Computed values

AgCs2F3 (C2/c) was studied in r2SCAN meta-GGA, where its effective mass of electrons at an angle of 11° to the normal of the (100) plane equals 0.55 m₀, its electron effective mass along [010] equals 0.74 m₀ and its electron m* at 11° relative to the c axis equals 0.76 m₀. Within r2SCAN meta-GGA, C3In3Nb2Y4 (C2/c) is found to have a mean atoms-in-molecules (AIM) charge on Y of 1.65 e, a mean atoms-in-molecules (AIM) charge on Nb of 1.24 e, a mean atoms-in-molecules (AIM) charge on In of -0.97 e and a mean atoms-in-molecules (AIM) charge on C of -2.06 e. Within r2SCAN+rVV10, Br3Ru (Pmmn) is found to have an electron DOS mass mde of 4.3 m₀, a conduction band effective density of states Nc at 300 K of 2.2e+20 per cm³, a ΔE to next CB of 0.00 eV, an effective hole mass of 4.3 m₀, a density of states effective mass of holes of 9.6 m₀ and a VB effective density of states at 300 K of 7.4e+20 per cm³. Within r2SCAN meta-GGA, InPd8Pt2 (C2/m) is found to have an electronic density of states N(EF) with SO coupling of 1.20 per eV per atom. Within DFT (PBEsol), BrHK2S (P21/m) is found to have a lowest ω_opt(Γ) (< 0 if imaginary) of 41.77 1/cm, a mean high-frequency relative permittivity of 2.775 and a direction-averaged n(0) of 1.666. Within r2SCAN meta-GGA, Ge2S3Sc6Si (C2/m) is found to have an elastic stiffness C46 of -18.0 GPa. Ag3ZnGa2 (Pmmn) was studied in r2SCAN meta-GGA, where its magnitude of CQ(Ga) equals 17.5 MHz and its highest pure quadrupole resonance frequency of gallium equals 8.93 MHz. F replacing O (FO) in MnO6PbTe (P312) (with 16.7% fluorine) was studied in PBEsol+DMFT (remark: not the ground state), where its largest local d moment surviving at long times in the paramagnet equals 3.910 μB and its highest instantaneous on-site magnetic moment of the d electrons equals 3.990 μB. Within r2SCAN with spin–orbit coupling, B2CoMnSc (I-4m2) is found to have a cobalt orbital moment m_orb for S ∥ c of 0.047 μB and a μ_orb of Co (spins ∥ a) of 0.039 μB. Within r2SCAN+rVV10, CsTlRuO4 (I-4) is found to have an electron occupation of the 4d subshell per ruthenium atom of 5.5, an occupied Ru 4d band centre relative to the VBM of -5.70 eV, an electron occupation of the 2p subshell per oxygen atom of 4.8 and an occupied O 2p band centre relative to the VBM of -3.93 eV. Within r2SCAN meta-GGA, hexagonal Laves phase CaMg2 is found to have an unscreened Drude plasma energy of 4.29 eV, a lowest principal unscreened plasma frequency of 4.22 eV, an energy of the lowest-lying plasmon of 10.07 eV, a negative of the ratio of the real to the imaginary part of the permittivity at 633 nm of 2.8, a solar absorptivity of the opaque material of 20 % and a T_lum (film thickness 10 nm) of 47 %. melt-quenched amorphous Nb2O5–TiO2 (46 mol% Nb2O5, 54 mol% TiO2) was studied in r2SCAN+rVV10 (remark: a learned potential made the glass), where its high-frequency relative permittivity (ε∞) equals 5.02 and its static relative permittivity equals 28.7. Within r2SCAN meta-GGA, YSc4Mg (P4/mmm) is found to have a L* of 79, a colour parameter a* of 0.00, a yellowness (b*) of 6 and a C* (CIELAB color) of 6. Cu2CdGeTe4 (I-42m) was studied in MACE-MPA-0+D3(BJ) (machine-learned potential) (remark: without LO-TO splitting), where its top zone-centre optical mode equals 214 1/cm. ordered Cd0.75Zn0.25S (P-43m) (at T = 300 K) was studied in r2SCAN meta-GGA, where its phonon frequency at 50% of cumulative κ_lat (grain size 100 nm) equals 50 1/cm and its phonon frequency at 90% of cumulative κ_lat (grain size 100 nm) equals 105 1/cm. MnInO3 (P63cm) was studied in r2SCAN+U, where its highest lattice vibrational frequency equals 732 1/cm, its DOS-weighted average phonon frequency ωav equals 347 1/cm, its Debye temperature from the first moment of the phonon density of states equals 666 K, its largest phonon band gap equals 0 1/cm, its zero-point energy (ZPE) equals 64.6 meV atom⁻¹ and its heat capacity per unit mass at constant volume and 298 K equals 0.444 J/(g K). Within r2SCAN meta-GGA, Mn4Pt15Zn (P4/mmm) is found to have a Mn 3d PDOS at EF (states/eV/Mn atom) of 0.23, a Pt 5d PDOS at EF (states/eV/Pt atom) of 0.80 and a Zn 3d PDOS at EF (states/eV/Zn atom) of 0.012. BiLaRh (Pnma) was studied in r2SCAN meta-GGA, where its shortest Rh–Bi distance equals 2.78 Å and its shortest La–Rh distance equals 3.03 Å. AgAu6In (Amm2) was studied in r2SCAN meta-GGA, where its electronic density of states N(EF) with SO coupling equals 0.30 per eV per atom. alpha-CuGaO2 was studied in r2SCAN meta-GGA, where its r2SCAN electronic dielectric constant equals 5.47. Within r2SCAN meta-GGA, MoNb2Ta2Ti4 (P-1) is found to have a Re εr at 633 nm wavelength of -3.8 and an Im(ε) at 633 nm of 16. Within HSE06 hybrid DFT, CoNb4Se8 (P63/mmc) is found to have a calculated band gap of 0.00 eV. TiSb3(PO4)6 (R3) was studied in r2SCAN+U, where its main component Vzz of the EFG tensor at Ti equals -1.20 ×10²¹ V/m², its ηQ(Ti) equals 0.00, its magnitude of CQ(Ti) equals 7.15 MHz and its highest pure quadrupole resonance frequency of titanium equals 1.53 MHz. Within r2SCAN meta-GGA, Ge2La2Si (C2/m) is found to have a calculated band gap of 0.00 eV.